Simulation summary

Compound	Theory	Remark	Vibrational entropy at 300 K [k_B per atom]	Zero-point energy [meV/atom]
Si$_{0.77}$Y$_{0.18}$B$_{0.05}$O$_{0.884}$N$_{0.667}$ glass	r2SCAN+rVV10	a learned potential made the glass	1.61	102
50Bi$_2$O$_3$–50Ta$_2$O$_5$ glass (mol%)	r2SCAN+rVV10	a learned potential made the glass	2.93	61.6
amorphous Al79Hf16Ta5 oxide	r2SCAN+rVV10	a learned potential made the glass	1.76	85.9
non-crystalline Fe$_{67}$Hf$_{13}$B$_{10}$Co$_{10}$	DFT (r2SCAN)	a learned potential made the glass	3.49	40.6
46.8Bi$_2$O$_3$–38.7HfO$_2$–14.5Ta$_2$O$_5$ glass (mol%)	r2SCAN+rVV10	a learned potential made the glass	3.07	57.6
35.3B$_2$O$_3$–32.8Al$_2$O$_3$–31.9BaO glass (mol%)	r2SCAN+rVV10	a learned potential made the glass	2.02	100
48.5HfO$_2$–21.2Ta$_2$O$_5$–30.3SiO$_2$ glass (mol%)	r2SCAN+rVV10	a learned potential made the glass	2.27	78.2
Al$_{0.39}$Si$_{0.31}$Hf$_{0.21}$Zr$_{0.09}$O$_{0.722}$N$_{0.722}$ glass	r2SCAN+rVV10	a learned potential made the glass	1.74	89.9
C$_{44}$Si$_{36}$H$_{20}$ glass (2.317 g/cm3)	r2SCAN+rVV10	a learned potential made the glass	1.075	139
84.7HfO$_2$–5.8Y$_2$O$_3$–9.5TiO$_2$ glass (mol%)	r2SCAN+rVV10	a learned potential made the glass	2.44	67.5
Hf$_{0.74}$Si$_{0.26}$O$_{0.938}$N$_{0.708}$ glass	r2SCAN+rVV10	a learned potential made the glass	2.23	77.9
Al$_{0.64}$Si$_{0.25}$B$_{0.11}$O$_{0.829}$N$_{0.53}$ glass	r2SCAN+rVV10	a learned potential made the glass	1.46	101
amorphous Si82B18 oxynitride with 25% N	r2SCAN+rVV10	a learned potential made the glass; the cells have voids	1.47	111
amorphous Sn37Ga35In28 oxide	r2SCAN+rVV10	a learned potential made the glass	2.44	67.4
amorphous As40Ge11Te49	r2SCAN+rVV10	a learned potential made the glass	5.40	22.6
In$_{17}$Te$_{75}$Se$_8$ glass	r2SCAN+rVV10	a learned potential made the glass	6.00	17.5